r2SCAN meta-GGA gives stillwellite-type barium borophosphate an electron Fröhlich parameter αe of 2.82, a polaron binding energy for electrons of 162 meV, an electron effective mass including polaronic renormalisation of 0.88 m₀, a Fröhlich coupling constant α for holes of 5.82 and an average energy of the polar longitudinal-optic modes of 55 meV.